r2SCAN run on Zr4W3Re9 in Pm-3m finished: conventional cell volume (Z = 1) = 260.8 Å³, volume per atom = 16.30 Å³
PET-OMAD-S (machine-learned potential) run on ScRh3B2 in P6/mmm finished: conventional cell volume (Z = 1) = 74.04 Å³
r2SCAN+rVV10 run on antiperovskite Ni3CdN finished: conventional cell volume = 55.00 Å³, number of formula units Z = 1, volume per atom = 11.00 Å³
r2SCAN run on CaTh(AsO4)2 in I-4m2 finished: conventional cell volume = 335.3 Å³, number of formula units Z = 2
r2SCAN+rVV10 run on Ba5Sr2Cu2Bi in Cmc21 finished: conventional cell volume = 1724 Å³, number of formula units Z = 4, volume per atom = 43.09 Å³
r2SCAN run on Ag3CrF6 in P21/c finished: conventional cell volume = 274.8 Å³, number of atoms in the cell = 20
r2SCAN+rVV10 run on CaMoO3(SeO3) in P21 finished: conventional cell volume = 249.3 Å³, number of formula units Z = 2
r2SCAN+rVV10 run on Sc4SbS3 in R-3m finished: conventional cell volume (hexagonal axes) = 460.8 Å³, number of formula units Z = 3